First-principles data

compound & space group & system & theory & remark & result \\
\hline
W2MoSe6 & P-6m2 & at 0.5 GPa & rev-vdW-DF2 & - & electron band mass 0.55 m₀ \\
OsPS & P2$_{1}$/c & at 300 K & r2SCAN meta-GGA & - & force from third-order IFCs as % of that from second-order IFCs at classical thermal displacements 9; percentage contribution of four-phonon processes to the scattering of heat-carrying phonons 1; percentage of κ$_{lat}$ carried by phonon coherences 0.00 \\
Dy2OS2 & Pnma & Cl on S's site, site 4c at 0.32 0.25 0.55, in the growth that favours it most & r2SCAN with HSE06 band edges & further charges may be stable & defect formation energy at mid-gap -0.53 eV \\
Te$_{2}$W & P-6m2 & - & r2SCAN + SOC & The undoped crystal's own electrons and holes change the coefficient by 10 μV/K or more up to 10¹⁹ per cm³ at 900 K, and the second set's often at heavier doping and lower temperature too. Those values hang on the gap, and on giving electrons and holes the same relaxation time. r2SCAN usually makes a gap too narrow. HSE06 gives these bands a gap of 0.97 eV & electrical conductivity per relaxation time σ/τ of the undoped material at 600 K 0.0048 ×10¹⁸ per Ω m s; electrical conductivity per relaxation time σ/τ of the undoped material at 900 K 0.11 ×10¹⁸ per Ω m s \\
Bi2CoAlO6 & R3 & - & HSE06 hybrid DFT & - & electronic part of the relative permittivity (ε$_{el}$) 6.06; refractive index n 2.46; Δn 0.057; below-bandgap Fresnel reflectance 0.178; high-frequency polarizability α$_{∞}$ 16.6 Å³ per formula unit \\
CuO$_{9}$P$_{3}$ & P2$_{1}$2$_{1}$2$_{1}$ & - & r2SCAN meta-GGA & - & per-atom electron population of the occupied Cu(3d) states 8.8; occupied Cu 3d band center relative to the valence band maximum -3.43 eV; per-atom electron population of the occupied P(3p) states 1.1; occupied P 3p band center relative to the valence band maximum -5.72 eV; per-atom electron population of the occupied O(2p) states 5.0; occupied O 2p band center relative to the valence band maximum -2.95 eV \\
CoPd6Cu & P4/mmm & - & r2SCAN meta-GGA & - & N_3d(E$_{F}$) of Co in states/(eV·Co atom) 1.26; N_4d(E$_{F}$) of Pd in states/(eV·Pd atom) 0.99; N_3d(E$_{F}$) of Cu in states/(eV·Cu atom) 0.24 \\
Zn2SnSiP4 & I-4 & Al on Si's site & r2SCAN with HSE06 band edges & - & (0/-) acceptor level above the valence band 0.04 eV; (0/-) acceptor level below the conduction band 1.91 eV \\
thortveitite-type In$_{2}$O$_{7}$Si$_{2}$ & - & Nb incorporated on the Si sublattice, 25% Nb & r2SCAN meta-GGA & - & cell parameter a 6.650 angstrom; length of lattice vector b 8.748 angstrom; unit-cell edge length c 4.902 angstrom; doped-site bond distance d$_{avg}$, averaged over the 4 nearest neighbours 1.902 angstrom; ΔV$_{atom}$/V$_{atom}$ 5.856 % \\
In$_{2}$MgRh$_{4}$Y & P4/mmm & - & r2SCAN meta-GGA & - & r.m.s. amplitude of thermal vibration of In along the c-axis at T = 298 K 0.071 angstrom; rms thermal displacement of In atoms normal to the c axis at 298 K 0.069 angstrom \\
Br$_{8}$Ga$_{2}$Ra & C2/m & - & r2SCAN+rVV10 & - & volume per atom 34.4 Å³ per atom \\
Y2RhSb & Amm2 & - & r2SCAN meta-GGA & - & ε′(633 nm) 6.6; optical dielectric constant (imaginary part, 633 nm) 16 \\